Formula & Symmetry & Method & Result \\
\hline
tetragonal Mn$_{4}$RuSiB$_{2}$ & #140 & r2SCAN & volume of the unit cell 345.9 Å³; number of formula units Z 4; volume per atom 10.81 Å³ \\
LiZnGe & F-43m & vdW-DF3-opt1 & conventional cell volume (12 atoms) 191.8 Å³ \\